Simulation summary

monoclinic CaAs2 in P21/m by DFT (PBEsol) (remark: without LO-TO splitting) -> ω_max(Γ) 242 cm^-1
orthorhombic BaSr5Mg6 in Cmmm by r2SCAN meta-GGA -> real part of the dielectric function at 633 nm -3.1, ε2 at 633 nm 12
tetragonal AgCuTeO in P4/nmm, (100) surface, 11.3 Å film by r2SCAN meta-GGA -> work function φ 5.0 eV
orthorhombic Pd5PtCu2 in Pbam by r2SCAN meta-GGA -> 4d-projected local density of states at the Fermi level per eV per palladium atom 1.14, 5d-projected local density of states at the Fermi level per eV per platinum atom 1.28, 3d-projected local density of states at the Fermi level per eV per copper atom 0.16
monoclinic Ba4WN4Cl2 in P21/m, (100) surface, half a plane of Ba termination above N by r2SCAN+rVV10 -> outward displacement of the outermost Ba atoms relative to the slab centre -0.18 Å
VPd5Pt4 in C2/m by r2SCAN meta-GGA -> N(EF) with SOC 0.90 per eV per atom
tetragonal Hf7Ni8Sn4Sb4 in I-4m2 by HSE06 hybrid DFT -> computed band gap with SOC 0.64 eV
tetragonal Mg2Ru2Ge in P4/mbm by r2SCAN meta-GGA -> optical absorption per unit volume of a small spherical particle in water between 400 and 700 nm 18 μm²/μm³, optical absorption per unit volume of a small spherical particle in water between 700 and 1350 nm 4.0 μm²/μm³
BaHgSn in P-6m2 by HSE06 hybrid DFT -> lowest optical phonon frequency at Γ (imaginary shown as negative) 28.11 cm^-1
orthorhombic Sr4CuAu3 in Pmm2 by r2SCAN meta-GGA -> width of the energy range where the principal components of Re ε differ in sign 0.00 eV, absorptive part ε2 of the interband dielectric function averaged from 800 to 2500 nm 23
orthorhombic Hf2FeIr3 in Cmmm by AM05 -> total magnetic moment per atom 0.4 Bohr magnetons per atom
YNi4Al in F-43m by r2SCAN meta-GGA -> perceptual lightness L* 76, a* (CIELAB colour) 5, b* 3, colour coordinate C* (CIELAB) 6